DFT results

Formula  Space group  Functional  Result
KV3Te3  P-6  GGA-PBEsol  unit cell volume 348.0 Å³; number of atoms in the cell 14
tetragonal Co4PdAl5  P4/mmm  MACE-MPA-0 (machine-learned potential)  cell volume V (Z = 1) 121.3 Å³
orthorhombic Fe5Co5PtNi  Imm2  GGA-PBEsol  volume of the unit cell (24 atoms) 271.5 Å³
rhombohedral WSi2N4  R3m  r²SCAN  cell volume (hexagonal axes) 222.2 Å³; number of formula units Z 3
LiAg4Cl5  P3m1  r²SCAN+rVV10  volume of the conventional unit cell 487.4 Å³; number of atoms in the cell 20; volume per atom 24.37 Å³
cubic ordered Al0.75Ga0.25As  P-43m  GGA-PBE  unit cell volume (8 atoms) 188.8 Å³; volume per atom 23.60 Å³
tetragonal cadmium phosphide  -  vdW-DF2  volume of the unit cell (Z = 8) 1086 Å³; volume per atom 27.14 Å³
trigonal palladium ditelluride (PdTe2)  P-3m1  GGA-PBEsol  unit cell volume 71.74 Å³; number of atoms in the cell 3
monoclinic ordered BaSe0.6S0.2Te0.2  Cm  PET-OMAD-S (machine-learned potential)  unit-cell volume (20 atoms) 718.6 Å³
tetragonal potassium dichloroargentate (KAgCl2)  P4/mmm  PBE+D4  conventional cell volume (Z = 1) 103.2 Å³; volume per atom 25.79 Å³
tetragonal Ba3EuBr4F4  P4mm  r²SCAN+rVV10  unit-cell volume 287.5 Å³; number of formula units Z 1
rhombohedral Na3MnSc3Se8  R-3m  r²SCAN  volume of the conventional unit cell (hexagonal axes, 45 atoms) 1073 Å³